Crystal; Space group; Functional; Remark; Magnetic moment [μB/formula unit]
Ni2Ca3O6; I4/mmm; r²SCAN; -; 0.00
Pb4PtIr3O14; C2/m; r²SCAN; -; 0.00
wurtzite aluminum arsenide; P63mc; r²SCAN; -; 0.00
Np2CuAgO8; P-1; r²SCAN; -; 0.00
RuO(SO4); C2/c; r²SCAN; -; 0.00
MnGaB; P2/c; r²SCAN; the magnetic order is undecided; 0.7
NiLi2P; P63/mmc; r²SCAN; the magnetic order is undecided; 0.21
Ir4YCsGe2Si2; P4/mmm; r²SCAN; -; 0.00
Nb3Te2; I4/mmm; r2SCAN+rVV10; -; 0.00
NiPtFeMo; P4mm; WC; another spin order may be lower; 3.33
Pt8CuCo; Cmmm; mTASK; another spin order may be lower; 5.32
Sc2ON; P4/nmm; r²SCAN; -; 0.00
ScBiLaKO6; F-43m; r²SCAN; -; 0.00
CsScGeCl6; F-43m; r2SCAN+rVV10; -; 0.00
Sm2Rh11; P-3m1; GGA-PBE; 4f moments left out; 0.00
In4SeS4; Cm; r2SCAN+rVV10; -; 0.00
CsPO3; Pnma; r²SCAN; -; 0.00
Ga5NaO8; Cm; HSE; -; 0.00
AlMn3B; Pm-3m; SCAN; -; 9.41
CsB2As4; I222; HSE; -; 0.00
Sn2ZnBeAs4; I-4; r²SCAN; -; 0.00
NiCrGe; P63/mmc; r²SCAN; not the ground state; 3.34
SnCu; P-6m2; r2SCAN+rVV10; -; 0.00
AuMg4Tl23Cl32; Cmmm; HSEsol; -; 0.00
Mg2PdIr2MnTi2; P-4m2; GGA-PBEsol; another spin order may be lower; 0.95
Cu5Pt8Li2; P2/m; r²SCAN; -; 0.00
YEu4Ba; P4/mmm; HSE; "doubtful: it relaxed to a cell whose proportions differ from the given one's by over 8%; another spin order may be lower"; 29.94
SnNi6Te2; I4mm; r²SCAN; the magnetic order is undecided; 0.21
BaMn2V2O8; R-3; r2SCAN+U; -; 0.00
TaFeAcSrO6; Pc; r2SCAN+U; -; 0.00
Bi2Hg3S2Cl8; C2/m; r2SCAN+rVV10; -; 0.00
GaCuHf; P63/mmc; GGA-PBEsol; -; 0.00